First-principles data

BClO<sub>7</sub>Tm<sub>4</sub> [P2<sub>1</sub>/c], fluorine at the oxygen position, Wyckoff 4e, fractional coordinates (0.08, 0.62, 0.59), defect formation energy minimized over allowed chemical potentials by r²SCAN with HSE06 band edges -> defect formation energy with E<sub>F</sub> halfway between the VBM and CBM -0.20 eV
Y4GeTe3 [Cmmm] by r²SCAN+rVV10 -> unscreened Drude plasma energy 3.52 eV, unscreened plasma energy (minimum over polarisation directions) 3.45 eV, lowest bulk plasmon energy 16.04 eV, solar-weighted absorptance of an optically thick sample 61 %, luminous transmittance T<sub>lum</sub> for a 10 nm thin film 49 %, hyperbolic spectral bandwidth Δ(ħω) 0.00 eV
Rb<sub>2</sub>SrNb<sub>6</sub>Cl<sub>18</sub> (rubidium strontium niobium chloride) [R-3] by r²SCAN+rVV10 -> EFG V<sub>zz</sub> (Rb) 2.02 ×10²¹ V/m², Rb-site field-gradient asymmetry parameter 0.00, magnitude of the Rb quadrupole coupling constant 6.51 MHz, highest ν<sub>NQR</sub>(Rb) 3.26 MHz, EFG V<sub>zz</sub> (Sr) -0.26 ×10²¹ V/m², Sr-site field-gradient asymmetry parameter 0.00
zircon-type LuVO4 [I41/amd], Mg on Lu's site by r²SCAN with HSE06 band edges (remark: further charges may be stable) -> emission bandwidth at 300 K for electron capture by a center of charge 0 0.56 eV
Ba<sub>2</sub>O<sub>8</sub>Si<sub>2</sub>Ti [P4bm], phosphorus at the silicon position, at the chemical potential limit most favorable to the defect by r²SCAN with HSE06 band edges (remark: further charges may be stable) -> energy of formation for net charge +1 with the electron chemical potential at the VBM -3.40 eV, energy of formation for net charge -1 with the electron chemical potential at the VBM 6.72 eV
Pt (111) on top of HfO<sub>2</sub> (110) (polar orthorhombic hafnia type) by r²SCAN+rVV10 with HSE06 band edges -> electron barrier height 3.49 eV; vs expt.: Pt on HfO2: Schottky barrier for electrons 3.3 eV (film, from band gap minus valence band offset, XPS)
Na<sub>4</sub>HoSc<sub>3</sub>Se<sub>8</sub> (sodium holmium scandium selenide) [R-3m] by DFT (r2SCAN) -> energy above hull (E<sub>hull</sub>) 6 meV per atom, crystallographic density D<sub>x</sub> 4.51 g/cm^3
CeSc<sub>2</sub>WO<sub>8</sub> (cerium scandium tungsten oxide) [Cmmm] by r²SCAN shifted to the HSE06 gap -> direct optical absorption onset E<sub>onset</sub> at 1 μm⁻¹ 3.91 eV, theoretical optical absorption onset relative to E<sub>g</sub> 0.32 eV, direct optical absorption onset E<sub>onset</sub> at 10 μm⁻¹ 4.76 eV, α<sub>dir</sub>(589 nm) 0.00 per μm, η<sub>max</sub> of an ideal 0.5 μm thick solar cell (direct transitions only) 0.2 %
Pt<sub>3</sub>In intermetallic [Cmmm] by SevenNet-l3i5 (machine-learned potential) -> energy relative to the Pm-3m phase 74.29 meV per atom
BaNiCr2O8 [R-3] by r²SCAN+U -> E<sub>VBM</sub> − E<sub>VBM</sub>(opposite spin) 0.39 eV, opposite-spin conduction band edge above the CBM 0.03 eV
MnTiN (manganese titanium nitride) [P4/nmm], double counting: following, bands: r2scan, kelvin: 600 by r²SCAN+DMFT at 600 K -> proportion of states on the magnetic ions at the poorer edge of the DMFT band gap, defined as 0 if the gap is absent or set by a broad band 0.00 %
MnNiSb<sub>4</sub> (manganese nickel antimonide) [P2/m] by DFT (r2SCAN) -> DOS at E<sub>F</sub> 0.39 per eV per atom
CaScP (calcium scandium phosphide) [P4/nmm] by PET-MAD-S 1.6 (machine-learned potential) (remark: without LO-TO splitting) -> highest-frequency Γ mode without LO–TO splitting 301 cm^-1
fluorite-type cobalt disilicide by r²SCAN+rVV10 -> density of electronic states g(E) within roughly 0.2 eV on either side of the Fermi level 0.323 states/eV per atom, mean carrier speed at the Fermi energy 7.880 10⁵ m/s, intraband plasma frequency ω<sub>p</sub> (isotropic average) 6.571 eV, directionally averaged resistivity–mean free path product 9.313 10⁻¹⁶ Ω m²; vs expt.: plasma energy 5.8 eV (optical)
ZrTi5 [P-62m] by DFT (r2SCAN) -> L* (CIELAB colour) 82, CIELAB a* -1, b* (CIELAB color) 2, C* (CIELAB color) 2
Y<sub>2</sub>PtSe (yttrium platinum selenide) [Cmcm] by DFT (r2SCAN) -> PDOS(E<sub>F</sub>) of yttrium 4d orbitals per eV per atom of Y 0.87, PDOS(E<sub>F</sub>) of platinum 5d orbitals per eV per atom of Pt 0.15, PDOS(E<sub>F</sub>) of selenium 4p orbitals per eV per atom of Se 0.077
amorphous Co86B7Zr7 by DFT (r2SCAN) (remark: a learned potential made the glass) -> specific heat capacity in the harmonic approximation at 100 K 0.228 kJ/(kg K), specific heat capacity in the harmonic approximation at 150 K 0.308 kJ/(kg K), specific heat capacity in the harmonic approximation at 200 K 0.350 kJ/(kg K), specific heat capacity in the harmonic approximation at 250 K 0.375 kJ/(kg K), specific heat capacity in the harmonic approximation at 300 K 0.390 kJ/(kg K), specific heat capacity in the harmonic approximation at 400 K 0.407 kJ/(kg K)
B7NP6 [I-4m2] by hybrid DFT (HSE06) -> m<sub>e</sub>* 0.34 m0
H<sub>6</sub>KN<sub>2</sub>S [C2/c] by r²SCAN+rVV10 -> real dielectric function ε<sub>1</sub>(633 nm) 1.4, imaginary part of the dielectric function at 633 nm 0.10
Fr<sub>3</sub>Rb<sub>2</sub>Br<sub>5</sub> (francium rubidium bromide) [C2/m] by r²SCAN+rVV10 -> splitting of the top two valence bands 0.00 eV
Rb<sub>2</sub>NaPuO<sub>4</sub> (rubidium sodium plutonium oxide) [P2/m] by r²SCAN+U -> enthalpy of formation -2.33 eV per atom
Ba2YMn3O8 [No. 123] by r²SCAN+U -> d ln M/d ln V 0.34, bulk modulus 139 GPa
Ti<sub>3</sub>Cu<sub>4</sub>Al<sub>2</sub> intermetallic [P-3m1] by DFT (r2SCAN) -> elastic constant C<sub>11</sub> 250 GPa, elastic constant C<sub>12</sub> 99.0 GPa, elastic constant C<sub>13</sub> 67.7 GPa, elastic constant C<sub>33</sub> 288 GPa, elastic constant C<sub>44</sub> 53.6 GPa, elastic constant C<sub>14</sub> -28.9 GPa
Cu<sub>3</sub>Au (111) on top of Mo-terminated cubic perovskite-type SrMoO<sub>3</sub> (001) by r²SCAN+rVV10 -> work of separation (WoS) 1.56 J m⁻², work of adhesion W<sub>ad</sub> (at most 2γ_metal) 1.56 J m⁻², Young's contact angle 92 degrees, separation between the metal and substrate slabs 2.32 Å
Mo<sub>3</sub>AlGa<sub>2</sub>Sb<sub>3</sub> (molybdenum aluminum gallium antimonide) [Fmm2], biaxial ε<sub>∥</sub> = -2.4%, (100) plane by PBEsol+DMFT -> largest paramagnetic-state d-shell local moment at long times 0.076 μ_B, largest unscreened (instantaneous) d-shell local moment 1.711 μ_B, ratio of the quasiparticle effective mass to the band mass 1.083
beta-calcium borohydride [P4<sub>2</sub>/m] by DFT (r2SCAN) -> largest phonon frequency in the Brillouin zone 2489 cm^-1, DOS-weighted average phonon frequency ω<sub>av</sub> 1076 cm^-1, Debye temperature from the first moment of the phonon density of states 2064 K, largest gap in the phonon spectrum 1040 cm^-1, zero-point vibrational energy (ZPVE) 200.1 meV per atom, heat capacity per unit mass at constant volume and 298 K 1.64 kJ/(kg K)
Ca<sub>3</sub>Mo<sub>2</sub>O<sub>7</sub> (calcium molybdenum oxide) [Cc] by r²SCAN+U -> B/G ratio 2.30, longitudinal sound velocity 7.29 km s⁻¹, transverse elastic wave velocity v<sub>t</sub> 3.83 km s⁻¹, average sound speed v<sub>avg</sub> 4.28 km s⁻¹, Debye temperature T<sub>D</sub> 546 K, amorphous limit of the lattice thermal conductivity 1.5 W/m·K
SrYAu<sub>2</sub>Ga<sub>2</sub> intermetallic [P-3m1] by DFT-PBEsol (remark: without LO-TO splitting) -> highest-frequency Γ mode without LO–TO splitting 190 cm^-1
Sn3S2I2 [C2/m] by r²SCAN+rVV10 shifted to the HSE06 gap -> theoretical optical absorption onset relative to E<sub>g</sub> 0.18 eV, direct optical absorption onset E<sub>onset</sub> at 10 μm⁻¹ 2.29 eV, α<sub>dir</sub>(589 nm) 3.7 per μm, η<sub>max</sub> of an ideal 0.5 μm thick solar cell (direct transitions only) 25.7 %
ScPtPdZn [I-4m2] by DFT (r2SCAN) -> softest optical mode frequency at q = 0 (negative if unstable) 100.8 cm^-1
MgScAlO<sub>4</sub> (magnesium scandium aluminum oxide) [R3m] by hybrid DFT (HSE06) -> theoretical smallest direct band-gap energy E<sub>g</sub>,dir 6.11 eV
C<sub>2</sub>NaNdO<sub>6</sub> [Pmc2<sub>1</sub>], U: 5, valence: 3 by r²SCAN+U, with Nd³⁺ and U = 5 eV -> E<sub>g</sub> (r2SCAN+U, 4f electrons included) 4.03 eV